Simulation summary

r2SCAN meta-GGA predicts that hexagonal Hf9Ta3Re2 [P6_3/mmc] has a total magnetic moment of 0.00 μB per formula unit.
DFT (PBE) gives orthorhombic RhNiCu [Fmm2] (remark: doubtful; another spin order may be lower) a magnetic moment of 1.10 μB/formula unit.
HSE06 hybrid DFT predicts that tetragonal cobalt ferrite [P4_122] has a magnetic moment of 3.00 μB/formula unit.
DFT-LDA predicts that MnRhCoAl [P42/mmc] (remark: another spin order may be lower) has a total magnetic moment of 4.04 μB per formula unit.
r2SCAN meta-GGA gives Cu2GaTe3 [Cc] a magnetic moment per formula unit of 0.00 μB.
r2SCAN+rVV10 predicts that monoclinic Y4O3(O2)3 [P2/m] has a magnetic moment of 0.00 μB/formula unit.
DFT (PBEsol) predicts that hexagonal FeCo3 [P-6m2] has a total magnetic moment of 6.87 μB per formula unit.
r2SCAN meta-GGA predicts that La4CoNi3O10 [P-1] (remark: another spin order may be lower) has a total spin moment of 5.00 μB/formula unit.
PBE+D2 gives orthorhombic Fe3Pd5 [Pmm2] (remark: another spin order may be lower) a net magnetic moment of 10.57 μB/formula unit.
r2SCAN+rVV10 predicts that monoclinic yttria has a magnetic moment per formula unit of 0.00 μB.
RPBE predicts that rutile molybdenum dioxide (remark: doubtful: the run may have ended in a false, metastable or unconverged electronic or spin state) has a magnetic moment of 0.00 μB/formula unit.
r2SCAN meta-GGA predicts that hexagonal LuPdPb [P-62m] has a M_tot per f.u. of 0.00 μ_B.
optB88-vdW predicts that tetragonal IrCoCdSi [P4mm] has a M_tot per f.u. of 0.10 μ_B.
optB86b-vdW predicts that rock-salt iron(II) oxide (remark: in its own antiferromagnetic order) has a total magnetic moment of 0.00 μB/formula unit.
DFT (PBEsol) gives Ti2GeN [P63/mmc] a total magnetic moment per formula unit of 0.00 μB.
r2SCAN+D4 gives monoclinic TaTeSe [C2/m] a total spin moment of 0.00 μB/formula unit.